crystal  space group  functional  result
C15 CaPt2  -  r²SCAN, from the Fermi surface  average plasma frequency ωp 4.85 eV
VPoS2  C2/m  r²SCAN+rVV10  formation energy -0.75 eV atom⁻¹
La-Ti-Ir-Al compound LaTiIr2Al  I-4m2  r²SCAN  unscreened Drude ħω_p 3.53 eV; lowest principal unscreened plasma frequency 2.78 eV; first (lowest) plasmon energy 13.95 eV; solar-weighted absorptance of an optically thick sample 45 %; visible light transmittance of a 10 nm film 23 %; hyperbolic bandwidth 0.00 eV
Ga0.375In0.625As/In0.5Al0.4375Ga0.0625As heterojunction, strained to InP (001)  -  HSE06 with spin–orbit coupling  Ec(second layer) - Ec(first layer) 0.501 eV; Ev(first layer) - Ev(second layer) 0.266 eV; theoretical band gap of the first layer 0.536 eV; theoretical band gap of the second layer 1.30 eV
indium selenide (In2Se5)  C2/m  r²SCAN+rVV10  m*e (∥ layers) 0.20 m_e; DOS effective mass md* of the conduction band 0.40 m_e; effective DOS Nc (T = 300 K) 6.4e+18 cm^-3; gap to the next-higher conduction band 0.79 eV; hole effective mass mp* 1.2 m_e; in-plane hole mass 0.94 m_e
MoN(0001) (δ-MoN type)–TiN(001) interface  -  r²SCAN+rVV10  work of separation (WoS) 2.41 J/m^2; Wad (capped at 2γ_metal) 2.41 J/m^2; wetting angle θ 69 °; interface spacing 1.90 angstrom
Mn(BH4)2  I41/acd  r²SCAN  AFM ordering temperature (TN) 91 K; mean-field ordering temperature 145 K; Weiss constant θ -164 K
potassium neptunium hafnium sulfide (K3Np3HfS8)  R-3m  r²SCAN+rVV10  per-atom electron population of the occupied S(3p) states 4.7; centroid of the occupied S 3p PDOS (E_VBM = 0) -3.48 eV
At2Pb3Po2  C2/m  r²SCAN+rVV10  theoretical smallest direct gap 0.99 eV; theoretical band gap in the presence of spin-orbit coupling 0.00 eV
Y-Hf-Pt compound Y2HfPt2  P4/mbm  r²SCAN  ρλ along the worst axis 18.3 ×10⁻¹⁶ Ω m²
Br3ClS4Zr2  P1  HSE06+D3(BJ)  mean atomic volume 24.5 Å3/atom
Y2IrAgGa4  Amm2  r²SCAN  interband imaginary permittivity ε″ at 0.5 eV 38; interband imaginary permittivity ε″ at 0.75 eV 29; interband imaginary permittivity ε″ at 1 eV 26; interband imaginary permittivity ε″ at 1.25 eV 29; interband imaginary permittivity ε″ at 1.5 eV 24; interband imaginary permittivity ε″ at 2 eV 19